Simulation summary

compound & symmetry & theory & remark & result \\
\hline
aluminum titanium oxide (Al$_{2}$Ti$_{7}$O$_{15}$) & C2/m & r2SCAN+U & - & energy above hull (E$_{hull}$) 13 meV/atom; mass per unit volume 4.14 g/cc \\
gadolinium silver iron oxide (GdAg$_{2}$FeO$_{4}$) & P$\bar{3}$m1 & r2SCAN+U & - & energy above hull (E$_{hull}$) 146 meV/atom; mass per unit volume 6.86 g/cc \\
praseodymium bismuth oxide (Pr$_{3}$BiO$_{6}$) & R$\bar{3}$ & r2SCAN & 4f levels left out & energy above hull (E$_{hull}$) 55 meV/atom; mass per unit volume 6.83 g/cc; formation energy per atom including spin-orbit coupling -2.910 eV atom⁻¹ \\
Sr$_{3}$Sc$_{2}$O$_{5}$Cl$_{2}$ & I4/mmm & r2SCAN & - & energy above hull (E$_{hull}$) 0.0 meV/atom; atomisation energy per atom 5.89 eV atom⁻¹; mass per unit volume 4.19 g/cc \\